Simulation summary

r2SCAN+rVV10 with HSE06 band edges run on SnS(100) [Pnma] on a MoTe2(0001) [P6_3/mmc] substrate finished: valence offset (film less substrate) = 0.364 eV, conduction offset (film less substrate) = 0.384 eV
Boltzmann equation in the hybrid HSE06 run on lithium scandium tetrafluoride in I4_1/a, tetragonal, temperature: 300 finished: mean lattice thermal conductivity in HSE06 at 300 K = 4.4 W/(m K), lattice thermal conductivity in its worst direction at 300 K by the Boltzmann equation in HSE06 = 4.38 W/(m K), ratio of the best direction's lattice thermal conductivity to the worst's at 300 K by the Boltzmann equation in HSE06 = 1.02, mean width of the phonons, as a share of their frequency, at 300 K by the Boltzmann equation in HSE06 = 3.76 %, share of the lattice thermal conductivity that is tunnelling between modes at 300 K by the Boltzmann equation in HSE06 = 20.25 %
r2SCAN run on Ca3CdF8 in Pm-3m, cubic finished: transverse speed of sound in a polycrystal = 3.248 km/s, elastic Debye temperature = 455.1 K
r2SCAN run on ordered Sn0.125Ge0.25Si0.625 in P1, triclinic, phosphorus at the silicon position (PSi) (site 4 of 5), 1 out of 30 finished: lattice constant a = 3.971 Å, lattice constant b = 6.902 Å, lattice constant c = 6.909 Å, mean distance from the doped site to its 4 nearest neighbours = 2.429 Å, change in volume per atom = -0.441 %
optB88-vdW run on W2TaSe6 in Cm finished: density of states within about 0.2 eV of the Fermi level = 0.383 states/eV per atom
r2SCAN run on YbY2RhPd2Pb3 in Amm2 finished: states at the Fermi level per eV per atom of its element (Pb 6p) = 0.36
PBEsol run on Cu2HgBr3I in P1 finished: volume = 28.2 Å³/atom
MS2 run on CaSnSiO5 in C2/c, monoclinic finished: formation energy = -2.57 eV/atom
r2SCAN run on NaLiTa2Se4 in P-3m1, trigonal finished: hole mass (in the ab plane) = 0.75 m_e, hole mass (along c) = 0.59 m_e
r2SCAN+rVV10 run on BaCu2O2(001) [I4_1/amd] with a Cu(100) [Fm-3m] overlayer finished: shortest distance across = 2.06 Å, interface dipole = 2.00 eV
r2SCAN+rVV10 run on glassy Zr0.61Hf0.39O2 (remark: a learned potential made the glass; this method failed its lab check; its conductivities tend to be low) finished: Allen-Feldman thermal conductivity (100 K) = 0.444 W/(m K), Allen-Feldman thermal conductivity (150 K) = 0.631 W/(m K), Allen-Feldman thermal conductivity (200 K) = 0.768 W/(m K), Allen-Feldman thermal conductivity (250 K) = 0.865 W/(m K), Allen-Feldman thermal conductivity (400 K) = 1.02 W/(m K), Allen-Feldman thermal conductivity (500 K) = 1.06 W/(m K)
r2SCAN run on PdGaF6 in P-1, at 300 K finished: lattice thermal conductivity (a) = 9.3 W/(m K), lattice thermal conductivity (b) = 8.0 W/(m K), lattice thermal conductivity (c) = 12 W/(m K)
r2SCAN+rVV10 run on C17H18N2O2 in P-1, triclinic finished: electron effective mass = 1.90 m_e
r2SCAN run on Y3ScC2Se2 in P3m1 finished: mean Bader charge (Y) = 1.85 e, mean Bader charge (Sc) = 1.77 e, mean Bader charge (C) = -2.27 e, mean Bader charge (Se) = -1.39 e
r2SCAN+rVV10 run on Cs6Dy21S34Cl in C2/m, monoclinic finished: electron density of states mass = 1.5 m_e, effective density of conduction states at 300 K = 4.7e+19 per cm³, distance to the next conduction band = 0.04 eV, hole mass = 2.8 m_e, hole density of states mass = 3.8 m_e, effective density of valence states at 300 K = 1.8e+20 per cm³
r2SCAN run on Ba2AuIn3 in Cm, monoclinic finished: lowest optical phonon at the zone centre (negative if imaginary) = 31.45 cm⁻¹